When tetragonal Sr5Pd3 [I4/mcm] is calculated with r2SCAN, the L* value is 75, the color coordinate a* is 3, the b* (CIELAB color) is 2 and the CIELAB chroma C* is 4.